Na3CoO4 in I-42m by PBE => volume of the conventional unit cell 241.0 Å³, number of atoms in the cell 16, volume per atom 15.06 Å³
Li1 O2 in P4$_2$/mnm by r²SCAN => volume of the conventional unit cell (Z = 2) 57.30 Å³, volume per atom 9.550 Å³